* Ag3Mg electrode on ZrO2: r2SCAN (remark: a learned potential made the glass; this method failed a lab check: effective work function on HfO₂) effective work function 3.625 eV
* largely disordered Lu3Al electrode on ZrO2, with 7 interfacial O atoms per nm²: r2SCAN (remark: a learned potential made the glass; this method failed its lab check) effective work function 3.313 eV
* Ru3Mo on amorphous SiO2: r2SCAN (remark: a learned potential made the glass) effective work function 4.414 eV, vacuum work function of the electrode cleaved from the insulator 4.407 eV, unrelaxed W_ad 1.285 J/m2